Simulation summary

Calculations on the IrMn$_{2}$N (11-20) surface (P-6m2) (thickness t = 6.6 Å) with PBEsol (remark: doubtful) yield a magnetization M of 0.5 μB per atom.